Simulation summary

NbW2SnSi5 (Cm) by DFT-PBEsol => volume of the unit cell 264.3 Å³, number of formula units Z 2, volume per atom 14.68 Å³
K2NaCl3 (P-3m1) by DFT-PBE => cell volume V (Z = 1) 172.9 Å³, volume per atom 28.81 Å³
Cu5FeGa2Rh4O13 (P-6m2) by r2SCAN+U => unit-cell volume (Z = 1) 286.2 Å³, volume per atom 11.45 Å³
MnFe7 (I4/mmm) by DFT-r2SCAN => conventional cell volume (16 atoms) 195.0 Å³
SrSnMoO6 (P312) by DFT-PBEsol => unit cell volume (Z = 1) 129.1 Å³
LaKSeTe (R3m) by PET-OMat-S (machine-learned potential) => cell volume V (hexagonal axes) 434.0 Å³, number of formula units Z 3
CO2 (Pa-3) by r2SCAN+D4 => unit-cell volume (12 atoms) 166.7 Å³
In2Ga2Al2AsSb5 (P1) by DFT-PBEsol => volume of the conventional unit cell 354.9 Å³, number of atoms in the cell 12
Li5Mg3MoO8F (P31m) by DFT-r2SCAN => volume of the unit cell 162.0 Å³, number of atoms in the cell 18
Pb2MgGeSe2S2 (C2) by DFT-r2SCAN => volume of the unit cell 778.0 Å³, number of formula units Z 4
Sr5As2S2 (P21/c) by r2SCAN+rVV10 => unit cell volume (Z = 2) 524.7 Å³
ZrTa (R-3m) by DFT (LDA) => unit cell volume (hexagonal axes, Z = 3) 116.1 Å³
BaCaTi2O6 (P4/mmm) by SevenNet-l3i5+D3(BJ) (machine-learned potential) => cell volume 121.8 Å³, number of formula units Z 1
AlGaAs2 (P1) by GFN1-xTB (tight binding) => volume of the conventional unit cell 364.7 Å³, number of formula units Z 4
RuRhPtAl3 (Amm2) by DFT-HSE06 => unit cell volume 160.6 Å³, number of formula units Z 2, volume per atom 13.38 Å³
VIn2AlO6 (R3) by DFT-r2SCAN => cell volume (hexagonal axes) 323.2 Å³, number of atoms in the cell 30, volume per atom 10.77 Å³
Ti5Si3C (P63/mcm) by DFT-PBEsol => volume of the unit cell (18 atoms) 242.6 Å³, volume per atom 13.48 Å³
wurtzite GeC (P63mc) by MACE-MPA-0 (machine-learned potential) => unit cell volume (4 atoms) 49.68 Å³, volume per atom 12.42 Å³
alpha-CsCl (Pm-3m) by PET-OMat-S (machine-learned potential) => unit-cell volume 74.54 Å³, number of atoms in the cell 2, volume per atom 37.27 Å³
K2CaSnS4 (I-42m) by r2SCAN+rVV10 => volume of the conventional unit cell (Z = 2) 409.4 Å³
LaGaSe2 (P21/m) by DFT (LDA) => conventional cell volume (Z = 2) 188.9 Å³, volume per atom 23.61 Å³
AlSb (Immm) by DFT-PBE => unit cell volume (Z = 2) 92.94 Å³
ScFeGa5 (P4/mmm) by DFT-r2SCAN => cell volume V 113.4 Å³, number of formula units Z 1
CuPdSn6 (R-3) by SG4 => unit cell volume (hexagonal axes, Z = 3) 554.8 Å³